{"compound": "SrMgCu2", "space_group": "P63/mmc", "method": "r²SCAN", "remark": "metallic, and in good metals electrons carry most of the heat", "electronic thermal conductivity by Wiedemann Franz at 300 K [W/(m K)]": 63, "bulk over shear modulus": 2.41, "longitudinal sound speed [km/s]": 3.90, "transverse sound speed [km/s]": 2.01, "mean sound speed [km/s]": 2.25, "Debye temperature [K]": 236, "minimum lattice thermal conductivity [W/(m K)]": 0.55}
{"compound": "C7H8O2S", "space_group": "P-1, triclinic", "method": "r2SCAN+rVV10", "gap slope with pressure [meV/GPa]": -128, "calculated gap slope with log volume [eV]": 1.69, "calculated least direct gap slope with log volume [eV]": 1.70, "hydrostatic bulk modulus [GPa]": 13.1}